1. Rh6InGa5 (space group Cmmm): DFT-r2SCAN average Bader volume per Rh atom 16.6 Å³, average Bader volume per In atom 13.4 Å³, average Bader volume per Ga atom 11.1 Å³
2. AgIn6Bi2 (space group P21/c): r2SCAN+rVV10 average Bader volume per Ag atom 21.8 Å³, average Bader volume per In atom 25.5 Å³, average Bader volume per Bi atom 31.5 Å³
3. Fe2Rh3Cu (space group P-3m1): DFT-r2SCAN average Bader volume per Fe atom 10.1 Å³, average Bader volume per Rh atom 16.0 Å³, average Bader volume per Cu atom 10.7 Å³
4. C14H14N4O6 (space group P-1): r2SCAN+rVV10 average Bader volume per C atom 8.8 Å³, average Bader volume per H atom 5.9 Å³, average Bader volume per O atom 15.1 Å³, average Bader volume per N atom 10.8 Å³
5. double perovskite Sr2ErMoO6: r2SCAN+U average Bader volume per Sr atom 16.4 Å³, average Bader volume per Er atom 12.2 Å³, average Bader volume per Mo atom 9.2 Å³, average Bader volume per O atom 13.9 Å³
6. KTl(BH4)2 (space group R-3m): DFT-r2SCAN average Bader volume per K atom 20.9 Å³, average Bader volume per Tl atom 32.1 Å³, average Bader volume per B atom 4.1 Å³, average Bader volume per H atom 11.0 Å³
7. Ce2US6 (space group Immm): DFT-r2SCAN average Bader volume per Ce atom 18.3 Å³, average Bader volume per U atom 18.9 Å³, average Bader volume per S atom 25.8 Å³
8. Ba2LaMnTe5 (space group Cmc21): r2SCAN+rVV10 average Bader volume per Ba atom 28.5 Å³, average Bader volume per La atom 23.7 Å³, average Bader volume per Mn atom 16.1 Å³, average Bader volume per Te atom 46.2 Å³
9. YMn6AlGe5 (space group P-6m2): DFT-r2SCAN average Bader volume per Y atom 14.3 Å³, average Bader volume per Mn atom 12.9 Å³, average Bader volume per Al atom 11.3 Å³, average Bader volume per Ge atom 18.8 Å³
10. La6Ir3Pt (space group P21/m): DFT-r2SCAN average Bader volume per La atom 25.4 Å³, average Bader volume per Ir atom 34.7 Å³, average Bader volume per Pt atom 35.7 Å³
11. Hf2Pd2In (space group P4/mbm): DFT-r2SCAN average Bader volume per Hf atom 14.3 Å³, average Bader volume per Pd atom 21.7 Å³, average Bader volume per In atom 22.6 Å³
12. ZrNbFe4 (space group F-43m): DFT-r2SCAN average Bader volume per Zr atom 13.6 Å³, average Bader volume per Nb atom 16.1 Å³, average Bader volume per Fe atom 14.0 Å³
13. Y2Sc2Sn2N (space group I4/mmm): DFT-r2SCAN average Bader volume per Y atom 17.4 Å³, average Bader volume per Sc atom 11.4 Å³, average Bader volume per Sn atom 41.6 Å³, average Bader volume per N atom 15.1 Å³
14. NaScGa2I6 (space group R3): r2SCAN+rVV10 average Bader volume per Na atom 10.1 Å³, average Bader volume per Sc atom 11.5 Å³, average Bader volume per Ga atom 24.8 Å³, average Bader volume per I atom 49.5 Å³
15. MgIrZnSi (space group P63mc): DFT-r2SCAN average Bader volume per Mg atom 5.5 Å³, average Bader volume per Ir atom 27.7 Å³, average Bader volume per Zn atom 15.2 Å³, average Bader volume per Si atom 13.5 Å³
16. MnGa2TeO8 (space group Cmmm): r2SCAN+U average Bader volume per Mn atom 6.8 Å³, average Bader volume per Ga atom 6.9 Å³, average Bader volume per Te atom 8.4 Å³, average Bader volume per O atom 11.7 Å³
17. Ba2GdO3Br (space group P4/nmm): DFT-r2SCAN average Bader volume per Ba atom 25.7 Å³, average Bader volume per Gd atom 14.6 Å³, average Bader volume per O atom 16.7 Å³, average Bader volume per Br atom 36.3 Å³
18. La3MgGa2 (space group P-3m1): DFT-r2SCAN average Bader volume per La atom 26.8 Å³, average Bader volume per Mg atom 21.8 Å³, average Bader volume per Ga atom 33.3 Å³
19. Cs2RbScBr6 (space group Pmmn): r2SCAN+rVV10 average Bader volume per Cs atom 40.8 Å³, average Bader volume per Rb atom 27.4 Å³, average Bader volume per Sc atom 10.2 Å³, average Bader volume per Br atom 41.6 Å³
20. Tl5Cd2Cl12 (space group C2/m): r2SCAN+rVV10 average Bader volume per Tl atom 27.0 Å³, average Bader volume per Cd atom 15.7 Å³, average Bader volume per Cl atom 29.9 Å³
21. C3H3O2N4I (space group P-1): r2SCAN+rVV10 average Bader volume per C atom 8.9 Å³, average Bader volume per H atom 6.2 Å³, average Bader volume per O atom 16.6 Å³, average Bader volume per N atom 10.7 Å³, average Bader volume per I atom 40.0 Å³
22. ScZrTi2As2 (space group I4mm): DFT-r2SCAN average Bader volume per Sc atom 11.7 Å³, average Bader volume per Zr atom 17.0 Å³, average Bader volume per Ti atom 13.3 Å³, average Bader volume per As atom 25.7 Å³
23. SrPt2Bi2 (space group P21/m): r2SCAN+rVV10 average Bader volume per Sr atom 20.1 Å³, average Bader volume per Pt atom 26.9 Å³, average Bader volume per Bi atom 26.0 Å³
24. C20H16 (space group P-1): r2SCAN+rVV10 average Bader volume per C atom 10.8 Å³, average Bader volume per H atom 6.5 Å³
25. Fr3KCl4 (space group Cmmm): r2SCAN+rVV10 average Bader volume per Fr atom 44.3 Å³, average Bader volume per K atom 23.8 Å³, average Bader volume per Cl atom 39.9 Å³
26. GaAsO3 (space group Cm): DFT-r2SCAN average Bader volume per Ga atom 7.6 Å³, average Bader volume per As atom 15.3 Å³, average Bader volume per O atom 13.2 Å³
27. La3Au2O (space group C2/c): DFT-r2SCAN average Bader volume per La atom 23.7 Å³, average Bader volume per Au atom 35.7 Å³, average Bader volume per O atom 13.6 Å³
28. KNa2AcI6 (space group R3): r2SCAN+rVV10 average Bader volume per K atom 22.9 Å³, average Bader volume per Na atom 10.2 Å³, average Bader volume per Ac atom 27.5 Å³, average Bader volume per I atom 58.2 Å³
29. ZrTa3B4 (space group Pmm2): DFT-r2SCAN average Bader volume per Zr atom 12.4 Å³, average Bader volume per Ta atom 13.8 Å³, average Bader volume per B atom 10.1 Å³
30. AgSc(CO3)2 (space group C2/c): DFT-r2SCAN average Bader volume per Ag atom 19.7 Å³, average Bader volume per Sc atom 8.3 Å³, average Bader volume per C atom 2.8 Å³, average Bader volume per O atom 12.8 Å³
31. La3Ir2Si2 (space group Cmcm): DFT-r2SCAN average Bader volume per La atom 22.4 Å³, average Bader volume per Ir atom 27.3 Å³, average Bader volume per Si atom 17.4 Å³
32. Ac2PuH8 (space group Immm): DFT-r2SCAN average Bader volume per Ac atom 23.3 Å³, average Bader volume per Pu atom 22.2 Å³, average Bader volume per H atom 8.8 Å³